DFT results

orthorhombic Pb₅STe₄ (Immm)
functional: GFN1-xTB (tight binding)
volume of the conventional unit cell: 572.3 Å³
number of formula units Z: 2